DFT results

BaZrS₂ in R3̄m / SevenNet-l3i5 (machine-learned potential) / volume of the unit cell (hexagonal axes) 283.3 Å³ / number of atoms in the cell 12
InSbSTe₂ in R3m / PBE+D3(BJ) / volume of the unit cell (hexagonal axes, 15 atoms) 419.1 Å³
CdGaSbTe in R3m / DFT (r2SCAN) / volume of the unit cell (hexagonal axes, 12 atoms) 382.2 Å³
Ag₂Al₂SO₃ in Pc / DFT-PBEsol / volume of the unit cell 228.7 Å³ / number of formula units Z 2 / volume per atom 14.30 Å³